IrSbS in Pca21; HSE06; cell volume (12 atoms) 220.2 Å³
SrPd2P2 in I4/mmm; LDA; unit cell volume 167.9 Å³; number of formula units Z 2